crystal & space group & case & functional & Li solution enthalpy [eV] & solution energy of Li at the solubility limit [eV] & volume change per Li solute atom [Å^3] \\
\hline
Ti$_{4}$ScN$_{6}$ & Cmcm & isolated Li impurity & DFT-r2SCAN & -1.40 & 0.67 & -1.9 \\